Calculated properties

formula, space group, theory, formation enthalpy [eV per atom]
PdPtTe3S, #156, r2SCAN+D3(BJ), -0.36